Simulation summary

According to HSE06, an atomically thin sheet of TiTaS2Se2 (remark: doubtful) has a work function φ of 6.01 eV.
At the HSE12s level, a (110)-oriented film of Ga3RhSc4 (about 9 Å thick, with indium in place of the outermost gallium) shows a work function φ of 4.22 eV.
At the r2SCAN level, a (201)-oriented cubic BePd surface (P213, #198) shows a work function φ of 4.68 eV.
At the r2SCAN level, the (110) surface of MnFe2CoNi2 (P4/mmm) (5.2 Å film) shows a work function φ of 4.64 eV.
According to r2SCAN, the (10-10) surface of Zr6NiGa2 (P-62m) (ending in Zr over Ga) has a work function φ of 3.74 eV.
At the r2SCAN level, a (10-11)-oriented trigonal TaGa5La3O14 surface (P321, #150) (outermost layer half a plane of O, subsurface Ga) shows a work function φ of 4.08 eV.
According to PBEsol, a (110) film of NbRuRhAl (about 8 Å thick, with Cu for the outermost Al) has a work function φ of 4.61 eV.
At the HSE06 level, a (010)-oriented orthorhombic SnPdZr surface (Pnma, #62) (9.0 Å thick) shows a work function φ of 4.36 eV.
At the r2SCAN level, the (010) surface of Pd5Ga3 (Pbam) (ending in half a plane of Ga over Pd) shows a work function φ of 4.64 eV.
At the PBEsol level, a (10-10)-oriented film of AlLa6Sb2 (approximately 7 Å thick, indexed in the unit cell of the ordered structure) shows a work function φ of 2.80 eV.
According to r2SCAN, a (311)-oriented spinel Co3S4 surface (outermost layer 3 S, subsurface S) has a work function φ of 5.38 eV.
At the r2SCAN level, a (10-10)-oriented rhombohedral Y3MgN surface (R-3c, #167) (3.9 Å thick) shows a work function φ of 2.84 eV.
According to r2SCAN, a (111)-oriented cubic Cr2AgS4 surface (Fd-3m, #227) (outermost layer Cr, subsurface Ag) has a work function φ of 3.64 eV.
At the r2SCAN level, a (001)-oriented tetragonal Zn4Au3AgBa2 surface (P-4m2, #115) (outermost layer Zn, subsurface AgAu) shows a work function φ of 4.10 eV.
At the r2SCAN level, a (314)-oriented tetragonal AlCo4Mn3 surface (I4/mmm, #139) shows a work function φ of 4.26 eV.
According to r2SCAN, a (110)-oriented cubic NbTi3N4 surface (Pm-3m, #221) (outermost layer half a plane of Ti2N2, subsurface TiNbN2) has a work function φ of 2.97 eV.
According to r2SCAN, a (110)-oriented monoclinic GaCu2Se2S surface (Cc, #9) (outermost layer Cu, subsurface S) has a work function φ of 5.07 eV.
According to r2SCAN, the (123) surface of Ti6NbRh5 (Immm) has a work function φ of 4.32 eV.
According to r2SCAN, a (001)-oriented tetragonal Au2BaO4 surface (I41/a, #88) (outermost layer half a plane of O, subsurface Ba) has a work function φ of 5.25 eV.
At the r2SCAN level, a (210)-oriented cubic SnBa2SbO6 surface (Fm-3m, #225) shows a work function φ of 2.50 eV.
According to r2SCAN, a (001)-oriented tetragonal NiLaSi surface (I41md, #109) (outermost layer La, subsurface Si) has a work function φ of 2.35 eV.
According to r2SCAN, a (01-18)-oriented rhombohedral Hf2LaSrN4 surface (R-3m, #166) has a work function φ of 1.65 eV.
According to r2SCAN, a (001)-oriented tetragonal Sn3InPd4La2 surface (P-4m2, #115) (outermost layer La, subsurface Sn) has a work function φ of 2.13 eV.
At the PBEsol level, a (110)-oriented tetragonal BiSnInMg surface (P4mm, #99) (14.6 Å thick) shows a work function φ of 3.99 eV.
At the r2SCAN level, a (10-12)-oriented hexagonal AlYGe surface (P63/mmc, #194) shows a work function φ of 3.57 eV.
According to r2SCAN, a (100)-oriented monoclinic Ga2Ta3Zr2Ge2 surface (P21/c, #14) has a work function φ of 4.72 eV.
At the r²SCAN+D3(BJ) level, an atomically thin sheet of TcAg2Br6 shows a work function φ of 5.99 eV.
At the r2SCAN level, a (110)-oriented cubic AlRhY4 surface (F-43m, #216) (outermost layer Y6Rh2Al2, subsurface Al) shows a work function φ of 3.14 eV.
According to HISS, a (110)-oriented film of In2AuPd (thickness: approx. 12 Å) has a work function φ of 4.55 eV.
According to r2SCAN, a (0001)-oriented rhombohedral IrCo3Sc2 surface (R-3m, #166) (outermost layer half a plane of Sc, subsurface 3 Co) has a work function φ of 3.32 eV.
According to mBEEF, a (110)-oriented tetragonal Al2Ru3Ta surface (P4/mmm, #123) (8.7 Å thick) has a work function φ of 4.76 eV.
According to r2SCAN, a (015)-oriented orthorhombic Ni4Sc3Ge4 surface (Immm, #71) (ISPIN = 1) has a work function φ of 4.13 eV.